r2SCAN+U predicts that double perovskite Tb2NiMnO6 has a modulus of rigidity of 92.3 GPa and a Young's modulus (Y) of 239 GPa.
r2SCAN, for one domain at 0 K predicts that SrCdAsH [P3m1] has an unsigned longitudinal piezoelectric modulus d in the c direction of 34.8 pC/N.